Formula, Symmetry, Functional, Calculated band gap [eV]
NaPb2OsO6, No. 14, HSE06, 0.00